{"compound": "magnesite (magnesium carbonate) (MgCO3)", "method": "r2SCAN", "isochoric heat capacity (50 K) [J/(mol K)]": 4.5, "isochoric heat capacity (100 K) [J/(mol K)]": 24.5, "isochoric heat capacity (200 K) [J/(mol K)]": 56.0, "isochoric heat capacity (298 K) [J/(mol K)]": 74.0, "isochoric heat capacity (600 K) [J/(mol K)]": 101.5, "isochoric heat capacity (1000 K) [J/(mol K)]": 114.5, "lab value": "heat capacity 75.52 J/(mol K) (298 K)"}
{"compound": "Sr2ZnGa3 intermetallic", "space_group": "#69", "method": "r2SCAN", "energy above hull [meV/atom]": 17, "cohesive energy [eV/atom]": 2.76, "states at Fermi level [per eV per atom]": 0.62, "unenhanced Sommerfeld coefficient [mJ/(mol K²)]": 8.76, "density [g/cm³]": 4.86}